Calculated properties

## Al₃InP₃Sb (P3m1, trigonal)
HSE06 results
lowest q = 0 optical phonon frequency ν_opt (minus sign if imaginary): 51.25 1/cm

## Co₂CuSe₂ (P4̄m2, tetragonal)
r2SCAN results
bulk modulus B0: 74 GPa